{"formula": "LiCoUS3", "sg": "P2_1/m, No. 11", "xc": "r2SCAN", "volume of the conventional unit cell (Z = 2) [Å³]": 226.6, "volume per atom [Å³]": 18.88}